Computed values

According to r²SCAN, the (001) surface of Sn(SeO3)2 (P21/c) (ending in SeO over O and O) has an E_surf of 0.6 J m-2.

According to r2SCAN+rVV10, the (210) Ba4Ge2Te3 surface (F-43m) has an E_surf of 0.3 J m-2.